DFT results

With r²SCAN+rVV10, we obtain for Ga$_2$MgAs$_2$ (R-3m, rhombohedral) a net moment of 0.00 μB/formula unit. Calculations on FeCuK$_2$Cl$_6$ (P4/mnc, tetragonal) with r²SCAN+rVV10 yield a net moment of 0.00 μB/formula unit. Calculations on LaSn3Si3 (P3) with r²SCAN yield a magnetic moment of 0.00 μB per formula unit. Calculations on Nd$_3$Cu$_2$GeTaTe$_4$S$_3$O$_{28}$ (P1, triclinic) with r²SCAN+U (remark: 4f moments left out) yield a magnetic moment per formula unit of 0.00 μB. Calculations on AgAu3O4 (P-1) with vdW-DF3-opt2 yield a total magnetic moment of 0.00 μB/formula unit. Calculations on Co$_3$Ir (Pm-3m, cubic) with r²SCAN yield a total magnetic moment per formula unit of 6.96 Bohr magnetons. Calculations on B2 PdCu (Pm-3m) with revTPSS yield a total spin moment of 0.00 μB/formula unit. Calculations on CrFeO$_3$ (R-3, rhombohedral) with r²SCAN+U yield a net magnetic moment of 2.0 μB per formula unit. Calculations on Sb$_{12}$B$_2$O$_{21}$ (P1, triclinic) with r²SCAN yield a net moment of 0.00 μB/formula unit. With r²SCAN+rVV10, we obtain for Hf$_3$Rb$_4$S$_{14}$ (C2/c, monoclinic) a net moment of 0.00 μB/formula unit. Calculations on Mn5Ga (Cmmm) with MS-B86bl (remark: doubtful; other calculations of this phase find no net moment) yield a total magnetic moment of 2.22 μB/formula unit. With GGA-PBEsol, we obtain for MnCo (Pm-3m, cubic) a total magnetic moment of 4.00 μB/formula unit. With r²SCAN, we obtain for ZnLuAsO (R-3m, rhombohedral) a M$_{tot}$ of 0.00 μB per formula unit. With HSE06, we obtain for VNiSc$_2$O$_6$ (R3, rhombohedral) (remark: another spin order may be lower) a total spin moment per formula unit of 3.00 μB. Calculations on thallium(I) metavanadate (Pbcm, orthorhombic) with HSE06 yield a magnetic moment of 0.00 μB/formula unit. With r²SCAN, we obtain for Al$_3$AgY (I-4m2, tetragonal) a magnetic moment of 0.00 μB per formula unit. With r²SCANh, we obtain for EuCu$_{11}$SiO$_{16}$P$_3$ (Cm, monoclinic) (remark: the magnetic order is undecided) a magnetic moment of 7.00 μB/formula unit. With PBE+D3, we obtain for Cu2NiSn (Fm-3m) a magnetic moment of 0.00 μB per formula unit. With GGA-PBEsol, we obtain for VLiF$_3$ (P6$_3$/mmc, hexagonal) (remark: not the ground state) a M$_{tot}$ of 3.0 μB per formula unit. Calculations on spinel Sn$_2$SiN$_4$ with HSE06 yield a magnetic moment of 0.00 μB per formula unit. With GGA-PBE, we obtain for CuNbW2S6 (Amm2) a magnetic moment of 0.00 μB per formula unit. With r²SCAN, we obtain for CrInFe$_2$Se$_6$ (C2/m, monoclinic) a net moment per formula unit of 3.0 μB. With r²SCAN, we obtain for GaPdMn (P6$_3$/mmc, hexagonal) a total magnetic moment per formula unit of 4.05 Bohr magnetons. With r²SCAN, we obtain for silver aluminium oxide (I-42d, tetragonal) a net moment per formula unit of 0.00 μB. Calculations on Fe$_3$OF$_5$ (P1, triclinic) with r²SCAN+U yield a M$_{tot}$ of 0.00 μB per formula unit. Calculations on PdCs$_2$F$_6$ (Fm-3m, cubic) with r²SCAN+rVV10 yield a total magnetic moment per formula unit of 0.00 μB. Calculations on MnCrF7 (P21/c) with r²SCAN+U+rVV10 (remark: the magnetic order is undecided) yield a magnetic moment per formula unit of 0.00 μB. With r²SCAN, we obtain for VLaBN (P4/nmm, tetragonal) (remark: another spin order may be lower) a total spin moment per formula unit of 1.03 μB. With r²SCAN+U, we obtain for ZnFeOF3 (Cc) a magnetic moment of 0.00 μB/formula unit. With r²SCAN, we obtain for Mn$_5$Nb$_5$Si$_6$ (P31m, trigonal) (remark: another spin order may be lower) a total spin moment per formula unit of 14.21 μB. With LDA, we obtain for L21 Co$_2$FeSi a M$_{tot}$ of 4.74 μB per formula unit. With r²SCAN+rVV10, we obtain for NpRb$_2$O$_2$Br$_4$ (C2/m, monoclinic) a total magnetic moment per formula unit of 0.00 μB.